Computed values

Ge3Si (P-4m2, tetragonal) | DFT (r2SCAN) | maximum phonon frequency: 404 cm^-1 | average phonon wavenumber: 227 cm^-1 | first-moment Debye temperature: 435 K | largest gap in the vibrational density of states (VDOS): 66 cm^-1 | vibrational energy at 0 K: 42.2 meV atom⁻¹ | specific heat at constant volume at 298 K: 0.361 kJ/(kg K)
BaPd4In2 (I4/mcm, tetragonal) | DFT (r2SCAN) | formation energy: -0.65 eV atom⁻¹
Ba3CaGe2O8 (P-3m1, trigonal) | hybrid DFT (HSE06) | high-frequency dielectric constant: 3.28 | index of refraction: 1.81 | optical birefringence: 0.070 | below-bandgap Fresnel reflectance: 0.083 | electronic dipole polarizability: 23.3 Å³ per formula unit
Mo2CoRh (Pmmm, orthorhombic) | DFT (r2SCAN) | nearest-neighbour Mo–Mo distance: 2.58 Å | nearest-neighbour bond length d(Mo–Co): 2.66 Å | nearest-neighbour bond length d(Co–Rh): 2.69 Å
GeO (Pca21), S on O's site, in the growth that favours it most | r2SCAN+rVV10 with HSE06 band edges (remark: further charges may be stable) | energy of formation for net charge 0 with the electron chemical potential at the VBM: 0.61 eV | energy of formation for net charge -2 with the electron chemical potential at the VBM: 5.08 eV
TiPd6Ag (P4/mmm, tetragonal) | DFT (r2SCAN) | bare Drude plasma energy: 4.38 eV | minimum Drude plasma frequency over polarization directions: 4.04 eV | energy of the lowest-lying plasmon: 8.24 eV | Q_LSP (−ε′/ε″) at 633 nm: 0.14 | solar absorptance of an opaque sample: 35 % | luminous transmittance T_lum for a 10 nm thin film: 12 %
CuZn2MnS4 (I-42m, tetragonal) | DFT (r2SCAN) | site-resolved magnetic moment (Cu): -0.23 μ_B | site-resolved magnetic moment (Mn): 3.93 μ_B | site-resolved magnetic moment (S): -0.05 μ_B
PrSbO4 (P21/c, monoclinic) | r2SCAN shifted to the HSE06 gap | long-wavelength limit of the optical refractive index n_∞: 1.97 | high-frequency dielectric constant: 3.88 | refractive index at a wavelength of 589 nm: 2.01 | static electronic birefringence: 0.047 | birefringence at 589 nm: 0.048 | Abbe number V_d: 36
amorphous 79Y2O3·16Al2O3·5La2O3 | r2SCAN+rVV10 (remark: a learned potential made the glass) | mean Born effective charge of aluminum: 2.65 e | mean Born effective charge of lanthanum: 4.02 e | mean Born effective charge of oxygen: -2.35 e | mean Born effective charge of yttrium: 3.67 e
BN (P63/mmc), C on N's site | hybrid DFT (HSE06) (remark: further charges may be stable; The perfect crystal gains by a distortion that a defect or a carrier set off in another calculation, so it is probably unstable at 0 K, and these numbers are for the undistorted form) | trap level E_t − E_v (0/-1): 2.14 eV | trap depth E_c − E_t (0/-1): 2.62 eV
stannite-type Cu2CoGeSe4 | DFT (r2SCAN) | theoretical minimum direct band gap: 0.51 eV
HfNb2N3 (P-6m2) | DFT (PBEsol) | bulk modulus B_0: 317 GPa
HgU2I6 (P-31m, trigonal) | r2SCAN+rVV10 | n-type DOS effective mass: 5.4 m₀ | effective density of states in the conduction band at 300 K: 3.2e+20 cm^-3 | energy difference from the first conduction band to the next with the same spin: 0.00 eV | exchange splitting between the conduction band minima of the two spin channels: 0.68 eV | valence-band hole effective mass: 18 m₀ | valence-band density-of-states effective mass: 9.1 m₀
CsRb(SH)2 (I4/m, tetragonal) | r2SCAN+rVV10 | density: 3.31 g/cm^3 | formation energy ΔE_cp relative to the most competing phases: 8 meV atom⁻¹ | cohesive energy: 3.01 eV atom⁻¹
NaLiSc2S4 (P3m1, trigonal), -1.5% biaxial strain in the (0001) plane | hybrid DFT (HSE06) | theoretical minimum direct band gap: 3.483 eV | directionally averaged hole effective mass (harmonic mean): 0.499 m₀ | E(ε) − E(0): 4.436 meV atom⁻¹ | average of the two in-plane principal stresses (tension taken as positive): -2.405 GPa
Rh3Ge (Pm-3m) | r2SCAN+rVV10 | net spin moment: 0.00 μB per atom
RuCuAl2 (Cmmm, orthorhombic) | DFT (LDA) | formation energy: -0.52 eV atom⁻¹
LiSrCuF6 (P312, trigonal) | DFT (r2SCAN) | m_e*: 10.00 m₀
NbSeCl3 (P2/c, monoclinic) | hybrid DFT (HSE06) | high-frequency dielectric constant: 4.44 | index of refraction: 2.11 | optical birefringence: 0.367 | below-bandgap Fresnel reflectance: 0.127 | electronic dipole polarizability: 15.8 Å³ per formula unit
zinc orthosilicate phase III, (2 1 0) surface plane, outermost layer O, subsurface Zn and O, from the bulk band edges | hybrid DFT (HSE06) | E_vac − E_CBM: 3.87 eV
Y3BSe2 (Fddd, orthorhombic) | DFT (r2SCAN) | formation energy: -1.56 eV atom⁻¹
Ba5Si2As (I4/mcm) | DFT (r2SCAN) | bulk modulus B_0: 29 GPa
TlTaS3 (Pnma, orthorhombic), native S interstitial (S_i) | r2SCAN with HSE06 band edges (remark: further charges may be stable) | number of unpaired electrons (q = +4): 0.00 | number of unpaired electrons (q = +3): 1 | number of unpaired electrons (q = +2): 0.00 | number of unpaired electrons (q = 0): 0.00
V3Te (Pm-3n), (100) surface, ending in V over V2Te | DFT (r2SCAN) | work function Φ: 3.74 eV